crystal  symmetry  case  functional  result  measured
L10 MnGa  P4/mmm  (110) surface, 15.3 Å film  DFT (PBE)  density of states within about 0.2 eV of the Fermi level 0.589 states/eV per atom; spin polarisation near the Fermi level -22.25 %; largest spin moment on one atom 3.264 μB  -
rock-salt TiC  Fm-3m  +1.6% biaxial strain in the (001) plane, other dimensions held  optB88-vdW  density of states within about 0.2 eV of the Fermi level 0.149 states/eV per atom; Drude plasma energy (mean over directions) 3.473 eV; Drude plasma energy (in the basal plane) 3.499 eV; Drude plasma energy (along c) 3.420 eV; resistivity times mean free path, ρλ (mean over directions) 25.00 10⁻¹⁶ Ω m²; resistivity times mean free path, ρλ (in the basal plane) 24.69 10⁻¹⁶ Ω m²  -
tetragonal Ge₄TaW  P4/mmm  -  r2SCAN meta-GGA  density of states within about 0.2 eV of the Fermi level 0.262 states/eV per atom; shear modulus (Hill average) 143.3 GPa; Young's modulus (Hill average) 338.3 GPa; elastic constant C11 297.5 GPa; elastic constant C12 130.3 GPa; elastic constant C13 87.80 GPa  -
tetragonal Cu₂IrNb  P4/mmm  -  r2SCAN meta-GGA  density of states within about 0.2 eV of the Fermi level 0.897 states/eV per atom; mean Fermi velocity 3.680 10⁵ m/s; shear modulus (Hill average) 48.03 GPa; Young's modulus (Hill average) 133.8 GPa; elastic constant C11 283.4 GPa; elastic constant C12 232.1 GPa  -
trigonal C₂Hf₂NTi  P3̄m1  -  r2SCAN meta-GGA  density of states within about 0.2 eV of the Fermi level 0.171 states/eV per atom; shear modulus (Hill average) 200.3 GPa; Young's modulus (Hill average) 476.7 GPa; elastic constant C11 524.4 GPa; elastic constant C12 127.0 GPa; elastic constant C13 119.7 GPa  -
tetragonal Al₂Ge  I4/mcm  at the lattice parameters of Hf₂Ge  SCAN  density of states within about 0.2 eV of the Fermi level 0.408 states/eV per atom  -
trigonal Re₂Ta  P3̄m1  -  DFT (PBE)  density of states within about 0.2 eV of the Fermi level 0.784 states/eV per atom; mean Fermi velocity 6.024 10⁵ m/s  -
AlB2-type B₂Hf  -  -  DFT (PBEsol)  density of states within about 0.2 eV of the Fermi level 0.101 states/eV per atom; shear modulus (Hill average) 256.1 GPa; Young's modulus (Hill average) 581.6 GPa; elastic constant C11 624.4 GPa; elastic constant C12 70.86 GPa; elastic constant C13 132.7 GPa  shear modulus = 236 GPa (hexagonal, average shear modulus), Young's modulus = 500 GPa (298 K)